Compound & Space group & Theory & Result \\
\hline
orthorhombic Cd-Cu compound Cd$_{7}$Cu & Cmmm & r2SCAN & unit cell volume 328.8 Å³; number of atoms in the cell 16 \\
tetragonal potassium manganese vanadium oxide (K$_{2}$MnV$_{2}$O$_{7}$) & P4$_{2}$/mnm & r2SCAN+rVV10 & unit cell volume (Z = 4) 790.6 Å³ \\
rhombohedral zirconium boride (Zr$_{2}$B) & R$\bar{3}$m & r2SCAN & unit cell volume (hexagonal axes, 18 atoms) 306.5 Å³ \\
Ti4TaNbP2 & Amm2 & HSE06 & unit cell volume 245.1 Å³; number of formula units Z 2 \\
orthorhombic Fe-Zn-Ga-Al compound Fe$_{2}$ZnGaAl$_{2}$ & Amm2 & r2SCAN & unit cell volume 149.8 Å³; number of formula units Z 2 \\
tetragonal cadmium zinc selenide (CdZnSe$_{2}$) & P$\bar{4}$m2 & PBE+D4 & unit cell volume 102.3 Å³; number of formula units Z 1 \\
tetragonal Ti-Ru-Pd compound Ti$_{3}$RuPd$_{4}$ & P4/mmm & PBEsol & unit cell volume 117.7 Å³; number of formula units Z 1 \\
monoclinic sodium actinium yttrium telluride (Na$_{2}$AcYTe$_{4}$) & P2/m & r2SCAN & unit cell volume (8 atoms) 276.3 Å³ \\
tetragonal hafnium antimonide (HfSb$_{2}$) & P4/nmm & HSE12s+SOC & unit cell volume (Z = 2) 143.8 Å³ \\
hexagonal zirconium carbide (ZrC) & P$\bar{6}$m2 & r2SCAN & unit cell volume (Z = 1) 27.19 Å³; volume per atom 13.59 Å³ \\
rhombohedral InTeS$_{2}$ & R$\bar{3}$m & r2SCAN+D3(BJ) & unit cell volume (hexagonal axes) 301.4 Å³; number of atoms in the cell 12; volume per atom 25.12 Å³ \\
tetragonal Ir-Co-Pt compound IrCo$_{2}$Pt & P4/nmm & MACE-MPA-0 (machine-learned potential) & unit cell volume 105.9 Å³; number of formula units Z 2; volume per atom 13.23 Å³ \\
triclinic lanthanum magnesium chromium oxide (La$_{2}$MgCrO$_{6}$) & P$\bar{1}$ & r2SCAN & unit cell volume (Z = 1) 117.6 Å³ \\
Na2PtH4 & I4/mmm & PBEsol & unit cell volume 179.0 Å³; number of atoms in the cell 14 \\
triclinic La$_{2}$Fe$_{2}$SiGe$_{3}$ & P$\bar{1}$ & r2SCAN & unit cell volume 303.6 Å³; number of formula units Z 2 \\
rhombohedral CaFe$_{2}$Ti$_{2}$(PO$_{4}$)$_{6}$ & R3 & r2SCAN & unit cell volume (hexagonal axes, 105 atoms) 1297 Å³ \\